First-principles data

Ba2ScTaO6 (Pmm2) was studied in MS2, where its cell volume V (Z = 1) equals 140.5 Å³. BePdSe2 (P-4m2) was studied in r2SCAN, where its cell volume V (8 atoms) equals 156.0 Å³. CoVO4 (C2/m) was studied in HSE06, where its cell volume V equals 252.2 Å³, its number of formula units Z equals 4 and its volume per atom equals 10.51 Å³. InBiSe2 (R3m) was studied in AM05+U, where its cell volume V (hexagonal axes, Z = 3) equals 345.0 Å³. LaNi2P2 (I4/mmm) was studied in PET-MAD-S 1.6 (machine-learned potential) (remark: doubtful: it relaxed to a cell whose proportions differ from the given one's by over 8%), where its cell volume V equals 157.8 Å³ and its number of formula units Z equals 2. Within PBEsol, L12 MnPd3 is found to have a cell volume V of 57.26 Å³, a number of formula units Z of 1 and a volume per atom of 14.31 Å³. Nd2CuZn (Fm-3m) was studied in r2SCAN, where its cell volume V equals 381.8 Å³ and its number of atoms in the cell equals 16. Within Tersoff (force field), BC8 C is found to have a cell volume V of 87.36 Å³, a number of atoms in the cell of 16 and a volume per atom of 5.460 Å³. Within PBEsol, Cs3KF4 (R3m) is found to have a cell volume V (hexagonal axes) of 605.1 Å³ and a number of formula units Z of 3. Within rVV10, GeBi2Se2Te2 (R-3m) is found to have a cell volume V (hexagonal axes, Z = 3) of 633.0 Å³. Within MACE-MPA-0 (machine-learned potential), Hf5Ga2C3 (R-3m) is found to have a cell volume V (hexagonal axes) of 468.6 Å³ and a number of atoms in the cell of 30. Within r2SCAN, Co2Ni8Zn (C2/m) is found to have a cell volume V (22 atoms) of 236.1 Å³.